{"formula": "LaGaO3", "sg": "No. 140", "case": "mobile electrons", "xc": "r²SCAN+SOC", "max. power factor/τ (Seebeck magnitude ≥ 100 μV/K, T = 600 K) [×10¹⁰ W/(m K² s)]": 11}
{"formula": "Ba2LaTaO6", "sg": "No. 148", "case": "mobile electrons", "xc": "HSE06+SOC", "maximum PF/τ at 300 K [×10¹⁰ W/(m K² s)]": 29, "maximum PF/τ at 600 K [×10¹⁰ W/(m K² s)]": 62, "maximum PF/τ at 900 K [×10¹⁰ W/(m K² s)]": 91}
{"formula": "SnGe2F8", "sg": "No. 12", "case": "p-type transport", "xc": "HSE06+SOC", "maximum PF/τ at 300 K [×10¹⁰ W/(m K² s)]": 19, "maximum PF/τ at 600 K [×10¹⁰ W/(m K² s)]": 26, "maximum PF/τ at 900 K [×10¹⁰ W/(m K² s)]": 27}
{"formula": "AgCdGaTe3", "sg": "Cm", "case": "electrons", "xc": "r²SCAN+SOC", "remark": "The undoped crystal's own electrons and holes change the coefficient by 10 μV/K or more up to 10¹⁸ per cm³ at 600 K and up to 10¹⁹ at 900 K, and the second set's often at heavier doping and lower temperature too. Those values hang on the gap, and on giving electrons and holes the same relaxation time. r2SCAN usually makes a gap too narrow. HSE06 gives these bands a gap of 0.61 eV", "maximum PF/τ at 300 K [×10¹⁰ W/(m K² s)]": 6.4, "maximum PF/τ at 600 K [×10¹⁰ W/(m K² s)]": 19, "maximum PF/τ at 900 K [×10¹⁰ W/(m K² s)]": 33}
{"formula": "MgPdPt2O6", "sg": "No. 65", "case": "p-type transport", "xc": "r²SCAN+SOC", "remark": "The undoped crystal's own electrons and holes change the coefficient by 10 μV/K or more up to 10¹⁹ per cm³ at 900 K, and the second set's often at heavier doping and lower temperature too. Those values hang on the gap, and on giving electrons and holes the same relaxation time. r2SCAN usually makes a gap too narrow. HSE06 gives these bands a gap of 2.18 eV", "maximum PF/τ at 300 K [×10¹⁰ W/(m K² s)]": 21, "maximum PF/τ at 600 K [×10¹⁰ W/(m K² s)]": 36, "maximum PF/τ at 900 K [×10¹⁰ W/(m K² s)]": 45}
{"formula": "C4H5LiO2", "sg": "No. 15", "case": "p-type transport", "xc": "r²SCAN+SOC", "maximum PF/τ at 300 K [×10¹⁰ W/(m K² s)]": 6.3}
{"formula": "Hg2GeSiAs4", "sg": "No. 82", "case": "p-type transport", "xc": "r²SCAN+SOC", "remark": "The undoped crystal's own electrons and holes change the coefficient by 10 μV/K or more up to 10¹⁹ per cm³ at 300 K, up to 10¹⁹ at 600 K and up to 10²⁰ at 900 K, and the second set's often at heavier doping and lower temperature too. Those values, of which some even have their sign reversed, hang on the gap, and on giving electrons and holes the same relaxation time. r2SCAN usually makes a gap too narrow", "maximum PF/τ at 300 K [×10¹⁰ W/(m K² s)]": 7.7, "maximum PF/τ at 600 K [×10¹⁰ W/(m K² s)]": 27, "maximum PF/τ at 900 K [×10¹⁰ W/(m K² s)]": 49}
{"formula": "Ag2HgGeTeSe3", "sg": "No. 8", "case": "p-type transport", "xc": "r²SCAN+SOC", "remark": "The undoped crystal's own electrons and holes change the coefficient by 10 μV/K or more up to 10¹⁹ per cm³ at 300 K, up to 10²⁰ at 600 K and up to 10²⁰ at 900 K, and the second set's often at heavier doping and lower temperature too. Those values, of which some even have their sign reversed, hang on the gap, and on giving electrons and holes the same relaxation time. r2SCAN usually makes a gap too narrow. HSE06 gives these bands a gap of 0.35 eV", "maximum PF/τ at 300 K [×10¹⁰ W/(m K² s)]": 11, "maximum PF/τ at 600 K [×10¹⁰ W/(m K² s)]": 28, "maximum PF/τ at 900 K [×10¹⁰ W/(m K² s)]": 42}
{"formula": "Cd2ZnS3", "sg": "No. 44", "case": "p-type transport", "xc": "HSE06+SOC", "max. power factor/τ (Seebeck magnitude ≥ 100 μV/K, T = 300 K) [×10¹⁰ W/(m K² s)]": 14}
{"formula": "CuCdAlS3", "sg": "No. 8", "case": "p-type transport", "xc": "HSE06+SOC", "maximum PF/τ at 300 K [×10¹⁰ W/(m K² s)]": 14, "maximum PF/τ at 600 K [×10¹⁰ W/(m K² s)]": 25, "maximum PF/τ at 900 K [×10¹⁰ W/(m K² s)]": 34}
{"formula": "Y4C7", "sg": "P21/c", "case": "electrons", "xc": "HSE06+SOC", "maximum PF/τ at 300 K [×10¹⁰ W/(m K² s)]": 13, "maximum PF/τ at 600 K [×10¹⁰ W/(m K² s)]": 28, "maximum PF/τ at 900 K [×10¹⁰ W/(m K² s)]": 37}
{"formula": "YAuO3", "sg": "No. 57", "case": "mobile electrons", "xc": "HSE06+SOC", "maximum PF/τ at 300 K [×10¹⁰ W/(m K² s)]": 21, "maximum PF/τ at 600 K [×10¹⁰ W/(m K² s)]": 34, "maximum PF/τ at 900 K [×10¹⁰ W/(m K² s)]": 43}
{"formula": "AgAlSnS4", "sg": "No. 74", "case": "mobile electrons", "xc": "HSE06+SOC", "maximum PF/τ at 300 K [×10¹⁰ W/(m K² s)]": 2.9, "maximum PF/τ at 600 K [×10¹⁰ W/(m K² s)]": 11, "maximum PF/τ at 900 K [×10¹⁰ W/(m K² s)]": 22}
{"formula": "MoS2", "sg": "No. 194", "case": "mobile electrons", "xc": "HSE06+SOC", "maximum PF/τ at 300 K [×10¹⁰ W/(m K² s)]": 16, "maximum PF/τ at 600 K [×10¹⁰ W/(m K² s)]": 44, "maximum PF/τ at 900 K [×10¹⁰ W/(m K² s)]": 72}
{"formula": "Hg2ZnS3", "sg": "No. 156", "case": "mobile electrons", "xc": "HSE06+SOC", "maximum PF/τ at 300 K [×10¹⁰ W/(m K² s)]": 1.3, "maximum PF/τ at 600 K [×10¹⁰ W/(m K² s)]": 3.5, "maximum PF/τ at 900 K [×10¹⁰ W/(m K² s)]": 6.3}
{"formula": "WMoS4", "sg": "P-6m2", "case": "holes", "xc": "r²SCAN+SOC", "remark": "The undoped crystal's own electrons and holes change the coefficient by 10 μV/K or more up to 10¹⁸ per cm³ at 900 K, and the second set's often at heavier doping and lower temperature too. Those values hang on the gap, and on giving electrons and holes the same relaxation time. r2SCAN usually makes a gap too narrow. HSE06 gives these bands a gap of 1.34 eV", "maximum PF/τ at 300 K [×10¹⁰ W/(m K² s)]": 3.6, "maximum PF/τ at 600 K [×10¹⁰ W/(m K² s)]": 11, "maximum PF/τ at 900 K [×10¹⁰ W/(m K² s)]": 22}
{"formula": "CaGaSbO5", "sg": "No. 15", "case": "mobile electrons", "xc": "HSE06+SOC", "maximum PF/τ at 300 K [×10¹⁰ W/(m K² s)]": 2.5, "maximum PF/τ at 600 K [×10¹⁰ W/(m K² s)]": 6.8, "maximum PF/τ at 900 K [×10¹⁰ W/(m K² s)]": 12}
{"formula": "RbSmS2", "sg": "No. 166", "case": "p-type transport", "xc": "r²SCAN+SOC", "maximum PF/τ at 300 K [×10¹⁰ W/(m K² s)]": 7.2, "maximum PF/τ at 600 K [×10¹⁰ W/(m K² s)]": 22, "maximum PF/τ at 900 K [×10¹⁰ W/(m K² s)]": 42}
{"formula": "Sr3Lu2O6", "sg": "No. 139", "case": "p-type transport", "xc": "HSE06+SOC", "maximum PF/τ at 900 K [×10¹⁰ W/(m K² s)]": 60}
{"formula": "CaSbAsO6", "sg": "No. 163", "case": "mobile electrons", "xc": "r²SCAN+SOC", "maximum PF/τ at 300 K [×10¹⁰ W/(m K² s)]": 2.8, "maximum PF/τ at 600 K [×10¹⁰ W/(m K² s)]": 7.7, "maximum PF/τ at 900 K [×10¹⁰ W/(m K² s)]": 14}
{"formula": "CaAs", "sg": "No. 189", "case": "p-type transport", "xc": "HSE06+SOC", "max. power factor/τ (Seebeck magnitude ≥ 100 μV/K, T = 300 K) [×10¹⁰ W/(m K² s)]": 2.8, "max. power factor/τ (Seebeck magnitude ≥ 100 μV/K, T = 600 K) [×10¹⁰ W/(m K² s)]": 11}
{"formula": "C11H8Cl2N2OZn", "sg": "C2/c", "case": "electrons", "xc": "HSE06+SOC", "remark": "The electrons are so heavy that they may hop rather than move in bands, which the calculation assumes", "maximum PF/τ at 300 K [×10¹⁰ W/(m K² s)]": 3.7, "maximum PF/τ at 600 K [×10¹⁰ W/(m K² s)]": 3.8, "maximum PF/τ at 900 K [×10¹⁰ W/(m K² s)]": 3.3}
{"formula": "Zn2Sn2SbP3", "sg": "No. 5", "case": "p-type transport", "xc": "r²SCAN+SOC", "remark": "The undoped crystal's own electrons and holes change the coefficient by 10 μV/K or more up to 10¹⁸ per cm³ at 900 K, and the second set's often at heavier doping and lower temperature too. Those values hang on the gap, and on giving electrons and holes the same relaxation time. r2SCAN usually makes a gap too narrow. HSE06 gives these bands a gap of 1.00 eV", "max. power factor/τ (Seebeck magnitude ≥ 100 μV/K, T = 300 K) [×10¹⁰ W/(m K² s)]": 6.0, "max. power factor/τ (Seebeck magnitude ≥ 100 μV/K, T = 600 K) [×10¹⁰ W/(m K² s)]": 30}
{"formula": "Cu2ZnSiS4", "sg": "Pc", "case": "electrons", "xc": "r²SCAN+SOC", "maximum PF/τ at 300 K [×10¹⁰ W/(m K² s)]": 12, "maximum PF/τ at 600 K [×10¹⁰ W/(m K² s)]": 31, "maximum PF/τ at 900 K [×10¹⁰ W/(m K² s)]": 50}